DFT results

Within DFT (PBEsol), In3Au3Pd2 [P-62m] is found to have a conventional cell volume (8 atoms) of 143.3 Å³.
Within r2SCAN+rVV10, Sc4CsO2N3 [R-3m] is found to have a volume of the unit cell (hexagonal axes) of 391.5 Å³ and a number of atoms in the cell of 30.
Within r2SCAN+SOC, Mo3W2Ta4 [P-3m1] is found to have a cell volume V of 149.4 Å³ and a number of formula units Z of 1.
In2Al4Sb3As3 [P3m1] was studied in PET-OMat-S (machine-learned potential), where its volume of the unit cell (12 atoms) equals 344.5 Å³.
Be12Mn2C7 [R-3] was studied in r2SCAN meta-GGA, where its conventional cell volume (hexagonal axes, 63 atoms) equals 476.9 Å³ and its volume per atom equals 7.570 Å³.
Zn4WTi5 [P4/mmm] was studied in r2SCAN meta-GGA, where its cell volume equals 155.9 Å³, its number of formula units Z equals 1 and its volume per atom equals 15.59 Å³.
Within r2SCAN+U, V2OF4 [C2/c] is found to have a cell volume of 327.9 Å³ and a number of atoms in the cell of 28.
TaBP2O9 [I-4c2] was studied in r2SCAN meta-GGA, where its volume of the conventional unit cell equals 634.9 Å³, its number of atoms in the cell equals 52 and its volume per atom equals 12.21 Å³.
Al4CuNi2 [R3m] was studied in r2SCAN+rVV10, where its unit cell volume (hexagonal axes) equals 276.1 Å³ and its number of formula units Z equals 3.
Hg2Zn2Se3Te [C2] was studied in DFT (PBEsol), where its volume of the conventional unit cell equals 426.6 Å³ and its number of formula units Z equals 2.
NaGaC2N4 [Pnma] was studied in r2SCAN+rVV10, where its volume of the unit cell equals 405.4 Å³ and its number of atoms in the cell equals 32.
In5CoPr [P4/mmm] was studied in r2SCAN meta-GGA, where its cell volume V (Z = 1) equals 160.4 Å³.
PbTh2Sb [R-3m] was studied in r2SCAN+rVV10, where its unit cell volume (hexagonal axes) equals 394.2 Å³, its number of formula units Z equals 3 and its volume per atom equals 32.85 Å³.
Within r2SCAN meta-GGA, Ni2LuSi3 [I4/mmm] is found to have a unit cell volume of 348.2 Å³ and a number of formula units Z of 4.
CrTiZr4N6 [C2/m] was studied in r2SCAN meta-GGA, where its cell volume V (24 atoms) equals 277.2 Å³ and its volume per atom equals 11.55 Å³.
Within PBE+U, NbMnBa2O6 [I4/mmm] is found to have a conventional cell volume (20 atoms) of 277.8 Å³ and a volume per atom of 13.89 Å³.